r2SCAN+rVV10 predicts that Cs2IrI2Br4 [I4/mmm] has a V_zz at the Cs nucleus of 0.16 ×10²¹ V/m², an EFG asymmetry (Cs) of 0.00, an absolute value of the nuclear quadrupole coupling constant of cesium of 0.013 MHz, a Cs NQR frequency ν_NQR (highest line) of 0.003 MHz, a V_zz at the I nucleus of 59.6 ×10²¹ V/m² and an EFG asymmetry (I) of 0.00.
DFT (r2SCAN) predicts that SrRhC2 [P41] has a V_zz at the Sr nucleus of 1.77 ×10²¹ V/m², an EFG asymmetry (Sr) of 0.55, an absolute value of the nuclear quadrupole coupling constant of strontium of 13.0 MHz, a Sr NQR frequency ν_NQR (highest line) of 2.12 MHz, a V_zz at the Rh nucleus of 9.86 ×10²¹ V/m² and an EFG asymmetry (Rh) of 0.26.
r2SCAN+rVV10 gives SrThP2S8 [P42/mbc] a V_zz at the Sr nucleus of -1.40 ×10²¹ V/m², an EFG asymmetry (Sr) of 0.78, an absolute value of the nuclear quadrupole coupling constant of strontium of 10.3 MHz, a Sr NQR frequency ν_NQR (highest line) of 1.63 MHz, a V_zz at the Th nucleus of 10.3 ×10²¹ V/m² and an EFG asymmetry (Th) of 0.00.
DFT (r2SCAN) gives AgIn2GaSn [P4/nmm] a V_zz at the Sn nucleus of 2.04 ×10²¹ V/m² and an EFG asymmetry (Sn) of 0.00.
r2SCAN+U+rVV10 predicts that Rb2CrSnBr6 [I4/mmm] has a V_zz at the Rb nucleus of -0.20 ×10²¹ V/m², an EFG asymmetry (Rb) of 0.00, an absolute value of the nuclear quadrupole coupling constant of rubidium of 0.660 MHz, a Rb NQR frequency ν_NQR (highest line) of 0.330 MHz, a V_zz at the Cr nucleus of 6.28 ×10²¹ V/m² and an EFG asymmetry (Cr) of 0.00.
DFT (r2SCAN) gives PdTaF6 [I4/mmm] a V_zz at the Ta nucleus of 12.3 ×10²¹ V/m², an EFG asymmetry (Ta) of 0.00, an absolute value of the nuclear quadrupole coupling constant of tantalum of 943 MHz and a Ta NQR frequency ν_NQR (highest line) of 202 MHz.
DFT (r2SCAN) predicts that AcSb5O12 [R-3m] has a V_zz at the Ac nucleus of 2.91 ×10²¹ V/m² and an EFG asymmetry (Ac) of 0.00.
r2SCAN+rVV10 gives Hg3HfSe2Cl6 [P-3m1] a V_zz at the Cl nucleus of 7.21 ×10²¹ V/m², an EFG asymmetry (Cl) of 0.34, an absolute value of the nuclear quadrupole coupling constant of chlorine of 14.3 MHz and a Cl NQR frequency ν_NQR (highest line) of 7.26 MHz.